Computed values

[DFT-HSE06] B2 FeCo in Pm3̄m, no. 221: conventional cell volume = 23.58 Å³, number of formula units Z = 1
[DFT-r2SCAN] NbScPb₂O₆ in P4/mmm, no. 123: conventional cell volume = 134.9 Å³, number of formula units Z = 1